{"formula": "W3FeS4", "sg": "P-1", "xc": "MACE-MPA-0 (machine-learned potential)", "cell volume (Z = 2) [Å³]": 265.5}
{"formula": "Zr8Pt4Zn3Hg", "sg": "Immm", "xc": "DFT-r2SCAN", "unit cell volume [Å³]": 597.5, "number of atoms in the cell": 32}
{"formula": "monoclinic NdCu2Sn2", "sg": "C2/m, No. 12", "xc": "r2SCAN+rVV10", "unit cell volume (Z = 2) [Å³]": 206.8}
{"formula": "cubic Ta3Ni", "sg": "Pm-3n, No. 223", "xc": "HISS", "unit-cell volume [Å³]": 129.3, "number of formula units Z": 2, "volume per atom [Å³]": 16.16}
{"formula": "rhombohedral Ti2Ni2GeSi", "sg": "R3m, No. 160", "xc": "DFT-HSE06", "unit-cell volume (hexagonal axes, 36 atoms) [Å³]": 516.9}
{"formula": "rhombohedral CdHg6Te7", "sg": "R3m, No. 160", "xc": "HISS", "cell volume (hexagonal axes) [Å³]": 1453, "number of formula units Z": 3, "volume per atom [Å³]": 34.59}
{"formula": "tetragonal Ba5Sb2OTe", "sg": "P4/mmm, No. 123", "xc": "SevenNet-0 (machine-learned potential)", "cell volume [Å³]": 354.5, "number of atoms in the cell": 9, "volume per atom [Å³]": 39.39}
{"formula": "monoclinic In6As10O23", "sg": "Cm, No. 8", "xc": "r2SCAN+rVV10", "volume of the unit cell [Å³]": 1074, "number of formula units Z": 2}
{"formula": "tetragonal Co2NiAg", "sg": "P4mm, No. 99", "xc": "DFT-PBEsol", "unit cell volume (Z = 1) [Å³]": 47.88}
{"formula": "spinel CuFeCr4S8", "xc": "DFT-r2SCAN", "volume of the conventional unit cell [Å³]": 972.2, "number of atoms in the cell": 56}
{"formula": "trigonal Ni2Pd5Cu4Au", "sg": "P-3m1, No. 164", "xc": "DFT-r2SCAN", "volume of the conventional unit cell (12 atoms) [Å³]": 160.8}
{"formula": "Sc10Ge3Te3", "sg": "P-62m", "xc": "DFT-r2SCAN", "unit-cell volume [Å³]": 340.8, "number of formula units Z": 1}